{"formula": "La4FeSb2S10", "sg": "Pbcm", "xc": "r2SCAN0", "remark": "in its own antiferromagnetic order", "magnetic moment [μB per formula unit]": 0.00}
{"formula": "Pd3Cu2S", "sg": "No. 213", "xc": "r²SCAN", "magnetic moment [μB per formula unit]": 0.00}
{"formula": "LiSnBr3", "sg": "No. 173", "xc": "r2SCAN+rVV10", "magnetic moment [μB per formula unit]": 0.00}
{"formula": "Sc3CuC", "sg": "R-3c", "xc": "r2SCAN+rVV10", "magnetic moment [μB per formula unit]": 0.00}
{"formula": "NiAl3SiN5", "sg": "R3m", "xc": "r²SCAN", "magnetic moment [μB per formula unit]": 0.00}
{"formula": "Na6VO5", "sg": "No. 63", "xc": "PBE+U", "remark": "another spin order may be lower", "magnetic moment [μB per formula unit]": 1.00}
{"formula": "ZrMnAl2", "sg": "No. 123", "xc": "r²SCAN", "magnetic moment [μB per formula unit]": 0.00}
{"formula": "ZnMo3F20", "sg": "P-1", "xc": "r2SCAN+U+rVV10", "magnetic moment [μB per formula unit]": 0.00}
{"formula": "huntite-type GdFe3(BO3)4", "xc": "HSE06+D3", "remark": "in its own antiferromagnetic order", "magnetic moment [μB per formula unit]": 0.00}
{"formula": "LaMnFeSi2", "sg": "No. 129", "xc": "r²SCAN", "magnetic moment [μB per formula unit]": 0.00}
{"formula": "ScSbTe3", "sg": "No. 160", "xc": "HSE06+D3", "magnetic moment [μB per formula unit]": 0.00}
{"formula": "beta-TiBr3", "xc": "LDA", "magnetic moment [μB per formula unit]": 0.00}